We ran LDA on SrNaN in I4mm and found that its volume of the conventional unit cell is 98.46 Å³ and its number of formula units Z is 2.
When Heusler YCu2In in Fm-3m is calculated with PET-OMAD-S (machine-learned potential), the volume of the conventional unit cell (16 atoms) is 279.5 Å³.
When NiTiO3 in R3c is calculated with rigid-ion Morse (force field) (remark: not the ground state), the volume of the conventional unit cell (hexagonal axes) is 304.8 Å³ and the number of formula units Z is 6.
When AgAlSiSe4 in I-4, #82 is calculated with HSE, the volume of the conventional unit cell (Z = 2) is 349.2 Å³.
When TiMoCN in R3m, #160 is calculated with MS-PBEl, the volume of the conventional unit cell (hexagonal axes, 12 atoms) is 120.6 Å³.
We ran GGA-PBE on Rb2SiF6 in Fm-3m and found that its volume of the conventional unit cell is 644.7 Å³ and its number of formula units Z is 4.
We ran GGA-PBEsol on CdB2ZrS3O3 in P1, #1 and found that its volume of the conventional unit cell (10 atoms) is 169.9 Å³ and its volume per atom is 16.99 Å³.
We ran r²SCAN on BiPS4 in Ibca, #73 and found that its volume of the conventional unit cell is 2373 Å³, its number of atoms in the cell is 96 and its volume per atom is 24.72 Å³.
When Sc2WO6 in Pnma, #62 is calculated with r²SCAN, the volume of the conventional unit cell is 427.3 Å³ and the number of atoms in the cell is 36.
When PtCr2O8 in P-3, #147 is calculated with r²SCAN+rVV10, the volume of the conventional unit cell is 145.9 Å³ and the number of atoms in the cell is 11.
When Ca3Y in Cmmm, #65 is calculated with GGA-PBEsol, the volume of the conventional unit cell is 296.9 Å³ and the number of formula units Z is 2.
We ran PET-OMat-S (machine-learned potential) on CsCl-type TmCd in Pm-3m, #221 and found that its volume of the conventional unit cell is 50.60 Å³ and its number of formula units Z is 1.
When Rb2PbSnGeSe4 in Cm is calculated with PET-OMat-S (machine-learned potential), the volume of the conventional unit cell (18 atoms) is 589.7 Å³.
We ran r²SCAN+U+rVV10 on TiCl3 in C2/c and found that its volume of the conventional unit cell (Z = 8) is 771.2 Å³.
When Ti5Mo3 in P4/mmm is calculated with EAM (force field), the volume of the conventional unit cell (Z = 1) is 133.6 Å³.
When Li4ClF3 in Pm-3m is calculated with GGA-PBEsol, the volume of the conventional unit cell is 84.35 Å³ and the number of atoms in the cell is 8.
We ran GGA-PBE on LaFe3 in P6_3/mmc, #194 and found that its volume of the conventional unit cell (8 atoms) is 146.0 Å³ and its volume per atom is 18.25 Å³.
We ran GGA-PBEsol on Sc4Hf4BiAs3 in I4mm, #107 and found that its volume of the conventional unit cell (Z = 2) is 487.8 Å³.
We ran MS0 on Al3B2As5 in R3m, #160 and found that its volume of the conventional unit cell (hexagonal axes, Z = 3) is 578.3 Å³.
When Ga4SeS3 in P3m1, #156 is calculated with PBE+D3(BJ), the volume of the conventional unit cell (8 atoms) is 179.7 Å³.
When HfRu3B in Pm-3m, #221 is calculated with r²SCAN, the volume of the conventional unit cell is 68.35 Å³ and the number of atoms in the cell is 5.
We ran r²SCAN on NiPdBe2 in P4/mmm and found that its volume of the conventional unit cell (4 atoms) is 39.68 Å³ and its volume per atom is 9.920 Å³.
When Y2NiCu in P2_1/m, #11 is calculated with GGA-PBEsol, the volume of the conventional unit cell (Z = 2) is 160.0 Å³.
We ran r²SCAN+rVV10 on NiTeMoO6 in P2_12_12, #18 (remark: not the ground state) and found that its volume of the conventional unit cell is 229.5 Å³, its number of atoms in the cell is 18 and its volume per atom is 12.75 Å³.
We ran r²SCAN+rVV10 on ScVO2(SeO3)2 in P2_1/c, #14 and found that its volume of the conventional unit cell (Z = 4) is 630.7 Å³ and its volume per atom is 13.14 Å³.
When tetragonal WO3 in P4/ncc, #130 is calculated with r²SCAN, the volume of the conventional unit cell is 216.5 Å³ and the number of formula units Z is 4.
When Y7PBr12 in R-3 is calculated with r²SCAN+rVV10, the volume of the conventional unit cell (hexagonal axes, 60 atoms) is 1754 Å³ and the volume per atom is 29.24 Å³.
We ran r²SCAN+rVV10 on NaRhP in P4/nmm, #129 and found that its volume of the conventional unit cell is 103.7 Å³ and its number of formula units Z is 2.
We ran CHGNet 0.3.0 (machine-learned potential) on Sc6Ru4FeCo in P4/mmm, #123 and found that its volume of the conventional unit cell (Z = 1) is 194.8 Å³.
When Cd4BeS4Se in R3m, #160 is calculated with HSE, the volume of the conventional unit cell (hexagonal axes, 30 atoms) is 716.0 Å³.
We ran MACE-MPA-0+D3(BJ) (machine-learned potential) on RbCdInBr6 in P312, #149 and found that its volume of the conventional unit cell is 320.2 Å³ and its number of formula units Z is 1.
When YScAl2O6 in R3, #146 is calculated with LDA, the volume of the conventional unit cell (hexagonal axes) is 307.0 Å³, the number of formula units Z is 3 and the volume per atom is 10.23 Å³.